Computed values

pyrite-type magnesium ditelluride, temperature: 300; Boltzmann equation in PET-MAD, on a structure that the potential relaxed and DFT didn't; share of the lattice thermal conductivity that is tunnelling between modes at 300 K by the Boltzmann equation in a learned potential: 2.00 %; share of the heat-carrying phonons' scattering that is by four-phonon collisions at 300 K by the Boltzmann equation in a learned potential: 20.0 %; free path beyond which half of the heat is carried at 300 K by the Boltzmann equation in a learned potential: 41.8 nm; lattice thermal conductivity along a at 300 K by the Boltzmann equation in a learned potential: 4.76 W/(m K); lattice thermal conductivity along b at 300 K by the Boltzmann equation in a learned potential: 4.76 W/(m K); lattice thermal conductivity along c at 300 K by the Boltzmann equation in a learned potential: 4.76 W/(m K)
CuMgPt₂O₆ in Cmmm, temperature: 300; Boltzmann equation in PET-OMat, on a structure that the potential relaxed and DFT didn't; share of the lattice thermal conductivity that is tunnelling between modes at 300 K by the Boltzmann equation in a learned potential: 0.90 %; share of the heat-carrying phonons' scattering that is by four-phonon collisions at 300 K by the Boltzmann equation in a learned potential: 6.9 %; free path beyond which half of the heat is carried at 300 K by the Boltzmann equation in a learned potential: 80.7 nm; lattice thermal conductivity along a at 300 K by the Boltzmann equation in a learned potential: 22.29 W/(m K); lattice thermal conductivity along b at 300 K by the Boltzmann equation in a learned potential: 12.87 W/(m K); lattice thermal conductivity along c at 300 K by the Boltzmann equation in a learned potential: 35.98 W/(m K)
ZnAl₂GeN₄ in Pmn2₁, temperature: 300; Boltzmann equation in PET-MAD, on a structure that the potential relaxed and DFT didn't; share of the lattice thermal conductivity that is tunnelling between modes at 300 K by the Boltzmann equation in a learned potential: 0.25 %; share of the heat-carrying phonons' scattering that is by four-phonon collisions at 300 K by the Boltzmann equation in a learned potential: 2.6 %; free path beyond which half of the heat is carried at 300 K by the Boltzmann equation in a learned potential: 459.3 nm; lattice thermal conductivity along a at 300 K by the Boltzmann equation in a learned potential: 71.75 W/(m K); lattice thermal conductivity along b at 300 K by the Boltzmann equation in a learned potential: 67.46 W/(m K); lattice thermal conductivity along c at 300 K by the Boltzmann equation in a learned potential: 71.70 W/(m K)
AgNdTe₂ in P3m1, temperature: 300; Boltzmann equation in PET-OMat, on a structure that the potential relaxed and DFT didn't; share of the lattice thermal conductivity that is tunnelling between modes at 300 K by the Boltzmann equation in a learned potential: 9.57 %; share of the heat-carrying phonons' scattering that is by four-phonon collisions at 300 K by the Boltzmann equation in a learned potential: 20.6 %; free path beyond which half of the heat is carried at 300 K by the Boltzmann equation in a learned potential: 28.8 nm; lattice thermal conductivity along a at 300 K by the Boltzmann equation in a learned potential: 1.08 W/(m K); lattice thermal conductivity along b at 300 K by the Boltzmann equation in a learned potential: 1.08 W/(m K); lattice thermal conductivity along c at 300 K by the Boltzmann equation in a learned potential: 0.67 W/(m K)